First-principles data

Within r²SCAN, Ag2CuPO4 (space group P1) is found to have an E(VB) − E(VB−1) of 0.51 eV.

Nb3Sb3O13 (space group Cm) was studied in r²SCAN, where its E(VB) − E(VB−1) equals 0.30 eV.

SrYSi4N7 (space group P6_3mc) was studied in r²SCAN, where its E(VB) − E(VB−1) equals 0.33 eV.

Within r²SCAN, YNbON2 (space group Pmc2_1) is found to have an E(VB) − E(VB−1) of 0.07 eV.

Within r²SCAN, NaAuH2 (space group R-3m) is found to have an E(VB) − E(VB−1) of 1.34 eV.

Na2PbMgF6 (space group R3) was studied in r²SCAN, where its E(VB) − E(VB−1) equals 1.56 eV.

Within r²SCAN, NaPb2NpO6 (space group P2_1/c) is found to have an E(VB) − E(VB−1) of 0.00 eV.

Within r²SCAN, Sr2MgZrS5 (space group Cmc21) is found to have an E(VB) − E(VB−1) of 0.06 eV.